First-principles data

1. Sc2SSe2 in Immm, orthorhombic, +1.5% isotropic strain within the (001) plane: r2SCAN strain energy per atom 4.824 meV per atom, mean in-plane normal stress in the tension-positive convention 2.264 GPa
2. K3Ho(PO4)2 in P21/m, monoclinic: r2SCAN stiffness matrix element C46 0.9 GPa
3. Cu2CdO4 in I41/amd: r2SCAN shifted to the HSE06 gap refractive index at 589 nm (E ⊥ c) 2.80, RI at 589 nm (along c) 2.02
4. C12H10CoN2O6 in C2/c: r2SCAN+rVV10 stiffness matrix element C11 39.8 GPa, stiffness matrix element C12 20.5 GPa, stiffness matrix element C13 12.9 GPa, stiffness matrix element C22 143 GPa, stiffness matrix element C23 9.8 GPa, stiffness matrix element C33 32.9 GPa
5. Zn(0001) on S-ended Ti2SC(0001) (211 MAX structure): r2SCAN+rVV10 work of interfacial separation per unit area 1.09 J m-2, W_adh (upper limit 2 × metal surface energy) 1.09 J m-2, contact angle (CA) 27 °, equilibrium interfacial distance d0 2.57 Å
6. NiPS in P21/c, monoclinic: r2SCAN saturation magnetic polarisation Js 0.22 T, spin polarization at the Fermi level -15 %
7. (110)-oriented ScTiCu4 surface in P4/mmm, tetragonal, outermost layer ScTiCu4, subsurface ScTiCu4: r2SCAN outward shift δz of outer Sc atoms with respect to mid-slab 0.24 Å, outward shift δz of outer Ti atoms with respect to mid-slab -0.06 Å, outward shift δz of outer Cu atoms with respect to mid-slab -0.10 Å
8. Ni2Sb in P4/nmm, tetragonal: r2SCAN density of states at the Fermi energy including spin-orbit interaction 0.69 per eV per atom